With r2SCAN meta-GGA, we obtain for La<sub>2</sub>GeO<sub>4</sub>(CO<sub>3</sub>) (P-1) (300 K) a third- to second-order force ratio F<sub>3</sub>/F<sub>2</sub> in percent at classical thermal displacements of 14, a four-phonon share of heat-carrying phonon scattering in per cent of 12 and a percentage contribution of tunneling to thermal conductivity of 16. Calculations on Ba3UVS6 (R-3c) (at 300 K) with r2SCAN+rVV10 yield a third- to second-order force ratio F<sub>3</sub>/F<sub>2</sub> in percent at classical thermal displacements of 18, a four-phonon share of heat-carrying phonon scattering in per cent of 4 and a percentage contribution of tunneling to thermal conductivity of 9. Calculations on BaCuScS<sub>3</sub> (Cmcm) (300 K) with r2SCAN meta-GGA yield a third- to second-order force ratio F<sub>3</sub>/F<sub>2</sub> in percent at classical thermal displacements of 21, a four-phonon share of heat-carrying phonon scattering in per cent of 9 and a percentage contribution of tunneling to thermal conductivity of 6. Calculations on Ba<sub>2</sub>InO<sub>3</sub>Br (P4/nmm) (300 K) with r2SCAN meta-GGA yield a third- to second-order force ratio F<sub>3</sub>/F<sub>2</sub> in percent at classical thermal displacements of 18, a four-phonon share of heat-carrying phonon scattering in per cent of 21 and a percentage contribution of tunneling to thermal conductivity of 15. Calculations on Ga<sub>2</sub>VMoO<sub>6</sub> (C2/c) (600 K) with r2SCAN+U yield a third- to second-order force ratio F<sub>3</sub>/F<sub>2</sub> in percent at classical thermal displacements of 22, a four-phonon share of heat-carrying phonon scattering in per cent of 14 and a percentage contribution of tunneling to thermal conductivity of 10. Calculations on MgMnVS<sub>4</sub> (Imm2) (300 K) with r2SCAN meta-GGA yield a third- to second-order force ratio F<sub>3</sub>/F<sub>2</sub> in percent at classical thermal displacements of 20, a four-phonon share of heat-carrying phonon scattering in per cent of 5 and a percentage contribution of tunneling to thermal conductivity of 6. With r2SCAN meta-GGA, we obtain for SrSnTeO<sub>6</sub> (P312) (600 K) a third- to second-order force ratio F<sub>3</sub>/F<sub>2</sub> in percent at classical thermal displacements of 19, a four-phonon share of heat-carrying phonon scattering in per cent of 9 and a percentage contribution of tunneling to thermal conductivity of 6. With r2SCAN meta-GGA, we obtain for NiSiTe (Pca2<sub>1</sub>) (600 K) a third- to second-order force ratio F<sub>3</sub>/F<sub>2</sub> in percent at classical thermal displacements of 23, a four-phonon share of heat-carrying phonon scattering in per cent of 6 and a percentage contribution of tunneling to thermal conductivity of 3. With r2SCAN meta-GGA, we obtain for Al<sub>2</sub>CrS<sub>4</sub> (P-1) (300 K) a third- to second-order force ratio F<sub>3</sub>/F<sub>2</sub> in percent at classical thermal displacements of 17, a four-phonon share of heat-carrying phonon scattering in per cent of 20 and a percentage contribution of tunneling to thermal conductivity of 12. Calculations on K<sub>2</sub>B<sub>2</sub>Se<sub>7</sub> (C2/c) (300 K) with r2SCAN+rVV10 yield a third- to second-order force ratio F<sub>3</sub>/F<sub>2</sub> in percent at classical thermal displacements of 18, a four-phonon share of heat-carrying phonon scattering in per cent of 10 and a percentage contribution of tunneling to thermal conductivity of 17. Calculations on Zn2FeAl3O8 (R-3m) (at 300 K) with r2SCAN+U yield a third- to second-order force ratio F<sub>3</sub>/F<sub>2</sub> in percent at classical thermal displacements of 13, a four-phonon share of heat-carrying phonon scattering in per cent of 3 and a percentage contribution of tunneling to thermal conductivity of 2. With r2SCAN meta-GGA, we obtain for BaRhSbO<sub>6</sub> (P312) (300 K) a third- to second-order force ratio F<sub>3</sub>/F<sub>2</sub> in percent at classical thermal displacements of 16, a four-phonon share of heat-carrying phonon scattering in per cent of 7 and a percentage contribution of tunneling to thermal conductivity of 4. Calculations on BaB<sub>2</sub>S<sub>6</sub> (Cmce) (600 K) with r2SCAN meta-GGA yield a third- to second-order force ratio F<sub>3</sub>/F<sub>2</sub> in percent at classical thermal displacements of 22, a four-phonon share of heat-carrying phonon scattering in per cent of 22 and a percentage contribution of tunneling to thermal conductivity of 26. With r2SCAN+U, we obtain for Ba3MnRu2O9 (P-3m1) (at 600 K) a third- to second-order force ratio F<sub>3</sub>/F<sub>2</sub> in percent at classical thermal displacements of 24, a four-phonon share of heat-carrying phonon scattering in per cent of 13 and a percentage contribution of tunneling to thermal conductivity of 22. Calculations on Cu3TaTe2Se2 (Cmm2) (at 300 K) with r2SCAN+rVV10 yield a third- to second-order force ratio F<sub>3</sub>/F<sub>2</sub> in percent at classical thermal displacements of 19, a four-phonon share of heat-carrying phonon scattering in per cent of 7 and a percentage contribution of tunneling to thermal conductivity of 1. Calculations on GaGeMoO6 (P42nm) (at 600 K) with r2SCAN+U yield a third- to second-order force ratio F<sub>3</sub>/F<sub>2</sub> in percent at classical thermal displacements of 17, a four-phonon share of heat-carrying phonon scattering in per cent of 6 and a percentage contribution of tunneling to thermal conductivity of 14.